First-principles data

- Al2O3: α-Al2O3 with 1 F and 2 O added, in charge state −1, structure e72425: PBEsol E − E<sub>start</sub> -0.73 eV
- AlUO3 (space group Pm-3m): r2SCAN+U ρ<sub>calc</sub> 9.69 g/cm^3, energy relative to competing phases -12 meV/atom
- cubic ReO3 (space group Pm-3m), -2.25% uniaxial strain along [110]: PET-OMAD-S (machine-learned potential) lowest optical phonon frequency at Γ (imaginary shown as negative) 341.1 cm-1
- CrNiF<sub>6</sub> (space group R-3, no. 148): r2SCAN+U+rVV10 fit to orders, Monte Carlo Curie temperature from exchange parameters fitted to energies of magnetic configurations 54 K